First-principles data

Y3MgAl8 [R3m]
functional: r²SCAN
absorption cross section per unit volume of a small sphere in water from 400 to 700 nm: 11 μm²/μm³
absorption cross section per unit volume of a small sphere in water from 700 to 1350 nm: 4.4 μm²/μm³